First-principles data

Compound  Space group  Case  Method  Remark  Result  measured
monoclinic SnS  P2$_{1}$/m  -  r2SCAN+rVV10  -  formation energy from the elements -0.5 eV atom⁻¹  SnS (Pnma): formation enthalpy = -100 kJ/mol (298 K)
triclinic C$_{9}$H$_{6}$O$_{7}$Sr  P-1  conduction-band electrons  r2SCAN + spin-orbit coupling  The electrons are so heavy that they may hop rather than move in bands, which the calculation assumes  S (600 K, doping 1e+18 cm⁻³) -716 μV K⁻¹; S (600 K, doping 1e+19 cm⁻³) -518 μV K⁻¹; S (600 K, doping 1e+20 cm⁻³) -318 μV K⁻¹; S (600 K, doping 1e+21 cm⁻³) -106 μV K⁻¹  -
rhombohedral Sr$_{6}$CaHfB$_{6}$O$_{18}$  R-3  vacancy on the O sublattice (VO), site 18f at 0.01 0.26 0.19  DD-RSH-CAM  -  E(+2/0) - E$_{VBM}$ 5.52 eV; E$_{CBM}$ - E(+2/0) 3.04 eV; E(0/−1) - E$_{VBM}$ 7.52 eV; E$_{CBM}$ - E(0/−1) 1.05 eV; E(−1/−2) - E$_{VBM}$ 7.94 eV; E$_{CBM}$ - E(−1/−2) 0.63 eV  -
SrSc2O4  Pnma  interstitial O  r2SCAN with HSE06 band edges  further charges may be stable  E(0/−2) - E$_{VBM}$ 2.78 eV; E$_{CBM}$ - E(0/−2) 2.38 eV  -
La3Se4  I-43d  -  DFT (PBE)  -  a 9.097 Å  a = 9.048 Å (Th3P4 type)
monoclinic ZnAg$_{2}$SiO$_{4}$  Pc  +1% uniaxial strain along [001]  SG4  -  energy difference ΔE with respect to the unstrained lattice 0.150 meV atom⁻¹; uniaxial stress (tension positive) 0.430 GPa  -
triclinic MgBi$_{4}$O$_{8}$  P1  -  r2SCAN meta-GGA  -  CBM effective mass 0.79 m_e  -
rhombohedral PuPb$_{2}$RbO$_{6}$  R3  -  r2SCAN meta-GGA  -  magnitude of the Pu spin magnetic moment with spin-orbit coupling 1.11 μB  -
tetragonal Ca$_{5}$As$_{3}$F  I4/mcm  -  HSE06 hybrid DFT  -  ion-clamped dielectric constant 7.63; refractive index (RI) 2.76; birefringence Δn 0.117; R (below E$_{g}$) 0.219; electronic polarizability 35.4 Å³ per formula unit  -
tetragonal NbS  I4$_{1}$md  -  r2SCAN meta-GGA  -  volume-normalised absorption cross-section of a small spherical particle in water over 400–700 nm 14 μm²/μm³; volume-normalised absorption cross-section of a small spherical particle in water over 700–1350 nm 6.5 μm²/μm³  -
tetragonal Ir$_{5}$V  P4/mmm  -  HSE06 hybrid DFT  -  minimum optical phonon frequency ω$_{min}$ at the Γ point (imaginary modes negative) 70.43 cm⁻¹  -
Y2Rh3AuHg2  Pmmm  (010) surface  r2SCAN+rVV10  -  E$_{surf}$ 1.6 J m⁻²  -
orthorhombic Au$_{5}$Mn  Cmmm  -  HSE06 hybrid DFT  -  density of states within about 0.2 eV of the Fermi energy 0.244 states/eV per atom; spin polarisation near the Fermi level -9.16 %; maximum local spin moment 4.619 μB  -
cubic IrRuMnGe  F-43m  -  r2SCAN meta-GGA  -  formation energy from the elements -0.4 eV atom⁻¹  -
orthorhombic Pu$_{2}$Rb$_{2}$Br$_{7}$  Cmmm  -  r2SCAN+U  -  mean Bader effective charge Q$_{B}$ of Rb 0.86 e; mean Bader effective charge Q$_{B}$ of Pu 1.77 e; mean Bader effective charge Q$_{B}$ of Br -0.75 e  -
orthorhombic Mg$_{3}$Si$_{4}$O$_{11}$  Pmma  -  r2SCAN meta-GGA  -  volume 12 Å3/atom  -
monoclinic AgGeSeS$_{2}$  C2/m  -  r2SCAN+rVV10  -  G 12.9 GPa; Young's modulus (Y) 33.1 GPa; transverse contraction ratio 0.29; calculated density 4.65 g/cm³; hydrostatic bulk modulus 21.9 GPa; universal anisotropy index A^U 2.5  -
beta-BaV$_{2}$P$_{4}$O$_{14}$  -  at 300 K  r2SCAN+U  -  wavenumber below which modes carry 50% of the heat in a polycrystal with 100 nm grains 97 cm⁻¹; wavenumber below which modes carry 90% of the heat in a polycrystal with 100 nm grains 314 cm⁻¹  -
cubic CoNbSi  F-43m  -  HSE06 hybrid DFT  without LO-TO splitting  highest Γ-point phonon frequency 344 cm⁻¹  -
hexagonal H  P6$_{3}$/mmc  at 2 GPa  sX-LDA  without LO-TO splitting  highest Γ-point phonon frequency 4492 cm⁻¹  -
cubic Ga$_{4}$Cr  Im-3m  neutral vacancy on the Cr sublattice (VCr), 25-atom cell  DFT (PBEsol)  -  density of states within about 0.4 eV of the Fermi energy 0.380 states/eV per atom  -
β-MoO$_{3}$  -  at 600 K  r2SCAN meta-GGA  -  wavenumber below which modes carry 50% of the heat in a polycrystal with 100 nm grains 123 cm⁻¹; wavenumber below which modes carry 90% of the heat in a polycrystal with 100 nm grains 709 cm⁻¹  -
orthorhombic AgScSe$_{2}$(001) surface  P2$_{1}$2$_{1}$2$_{1}$  19.6 Å film  HSE12s  doubtful: it includes the strain energy of another functional's geometry  E$_{surf}$ 0.4 J m⁻²  -
orthorhombic In$_{2}$Ra$_{2}$O$_{5}$  Ima2  Ra interstitial (Ra$_{i}$), in the growth that favours it most  r2SCAN with HSE06 band edges  further charges may be stable  formation energy at the VBM for charge state +1 1.37 eV; formation energy at the VBM for charge state 0 3.24 eV  -
tetragonal Ta$_{3}$Sr$_{2}$RbO$_{10}$  P4/mmm  -  r2SCAN meta-GGA  -  hole eff. mass (ab plane) 2.4 m_e; m$_{h}$* (∥ c) 32 m_e  -
Hg2Be3Se5  R3m  -  r2SCAN meta-GGA  -  calculated minimum vertical band gap 0.300 eV  -
tetragonal InV$_{7}$N$_{2}$  P4/mmm  -  DFT (PBEsol)  doubtful  density of states within about 0.2 eV of the Fermi energy 1.131 states/eV per atom  -
Hg4P6N12S  I-43m  -  B3LYP  -  calculated minimum vertical band gap 3.720 eV  -
triclinic TiZrO$_{4}$  P1  hole carriers  r2SCAN + spin-orbit coupling  -  S (900 K, doping 1e+18 cm⁻³) 804 μV K⁻¹; S (900 K, doping 1e+19 cm⁻³) 606 μV K⁻¹; S (900 K, doping 1e+20 cm⁻³) 408 μV K⁻¹; S (900 K, doping 1e+21 cm⁻³) 221 μV K⁻¹  -
monoclinic YPrTl$_{2}$Se$_{4}$  P2/m  -  r2SCAN+rVV10  -  closest Y–Se contact distance 2.88 Å; closest Pr–Se contact distance 2.97 Å; closest Tl–Se contact distance 3.26 Å  -
tetragonal CrHoO$_{4}$  I4$_{1}$/amd  -  r2SCAN+U  -  bulk modulus B 146 GPa  -
monoclinic Mg$_{3}$SeS$_{2}$  Cc  -  r2SCAN meta-GGA  -  calculated band gap E$_{g}$ 3.7 eV  -